Simulation summary

AuBa2N (R3m); GGA-PBEsol; unit cell volume (hexagonal axes, 12 atoms): 324.0 Å³
F8GeHf (C2/c); r2SCAN+rVV10; volume of the conventional unit cell (40 atoms): 523.2 Å³
Al6Ba2CuPd (R-3m); r2SCAN meta-GGA; volume of the unit cell (hexagonal axes, Z = 3): 682.8 Å³
rutile TiO2 (P42/mnm); PET-OMAD-S+D3(BJ) (machine-learned potential); unit cell volume: 60.94 Å³; number of formula units Z: 2; volume per atom: 10.16 Å³
alpha-SeSn; r2SCAN+rVV10; conventional cell volume (Z = 4): 217.4 Å³
Ag7Mg (I4/mmm); r2SCAN meta-GGA; volume of the unit cell (Z = 2): 277.6 Å³; volume per atom: 17.35 Å³
MgO4Se (I-4); MS0; cell volume V (Z = 2): 222.6 Å³
CaNO2Ta (Pmc21); PBE0; volume of the unit cell: 245.2 Å³; number of formula units Z: 4; volume per atom: 12.26 Å³
C5Ti6 (C2/m); PET-OMat-S (machine-learned potential); volume of the unit cell (22 atoms): 246.5 Å³
GaNiRuSc (F-43m); GAM; volume of the unit cell: 233.9 Å³; number of atoms in the cell: 16
C3GeSn4 (R3m); rev-vdW-DF2; unit cell volume (hexagonal axes): 456.3 Å³; number of atoms in the cell: 24
Cl6Hg3PaTe2 (P21/c); r2SCAN+rVV10; volume of the conventional unit cell (24 atoms): 736.1 Å³; volume per atom: 30.67 Å³
Pb2SeTe (Pmn21); vdW-DF3-opt1; cell volume V: 252.1 Å³; number of atoms in the cell: 8
PbSiC2 (P63mc); PET-OMat-S+D3(BJ) (machine-learned potential); unit cell volume: 112.4 Å³; number of formula units Z: 2
F4FeNa4O (P-1); r2SCAN+U; volume of the conventional unit cell: 237.4 Å³; number of atoms in the cell: 20; volume per atom: 11.87 Å³
MgSi5 (Cmcm); r2SCAN meta-GGA; unit cell volume (Z = 24): 2939 Å³; volume per atom: 20.41 Å³
Li2Mn3O8Zr (Cc); PBE+U; cell volume (Z = 4): 609.8 Å³
ZnHfN2 (R-3m); r2SCAN+rVV10; unit cell volume (hexagonal axes): 164.2 Å³; number of atoms in the cell: 12
GeI3Tl (R3m); r2SCAN meta-GGA; volume of the conventional unit cell (hexagonal axes, Z = 3): 655.3 Å³
AlInO3 (P21/m); optB88-vdW; volume of the unit cell (Z = 2): 131.3 Å³
Sb2Se3 (P21/m); MACE-MPA-0 (machine-learned potential) (remark: doubtful: it relaxed to a cell whose proportions differ from the given one's by over 8%); volume of the conventional unit cell (10 atoms): 313.7 Å³
Al4As3In2P3 (P3m1); r2SCAN meta-GGA; unit cell volume: 280.2 Å³; number of atoms in the cell: 12; volume per atom: 23.35 Å³
Ti4Mn3Ga (P4/mmm); r2SCAN meta-GGA; cell volume V: 112.8 Å³; number of atoms in the cell: 8
ScH2F (P4/mmm); GGA-PBEsol; unit cell volume (4 atoms): 59.93 Å³; volume per atom: 14.98 Å³
PbSe2Zn (P63mc); rVV10; volume of the unit cell (Z = 2): 226.4 Å³
Ga4PdRhSr2 (Amm2); r2SCAN meta-GGA; cell volume V (Z = 2): 344.2 Å³; volume per atom: 21.51 Å³
Ca4O12PbZr3 (Im-3m); GGA-PBEsol; unit cell volume: 558.8 Å³; number of formula units Z: 2; volume per atom: 13.97 Å³
LiN2NaO6 (R-3); r2SCAN meta-GGA; unit cell volume (hexagonal axes, 30 atoms): 321.3 Å³; volume per atom: 10.71 Å³
CsSe3Ta (P63mc); r2SCAN+rVV10; cell volume V: 301.3 Å³; number of atoms in the cell: 10; volume per atom: 30.13 Å³
SOCl2 (P21/m); HSE06+D3(BJ); cell volume (8 atoms): 198.4 Å³
B2NiRu5Ta2 (P4/mbm); r2SCAN meta-GGA; unit cell volume (Z = 2): 250.2 Å³
Cu2Se2SiTe2Zn (P1); PET-OMAD-S (machine-learned potential); unit cell volume: 372.9 Å³; number of atoms in the cell: 16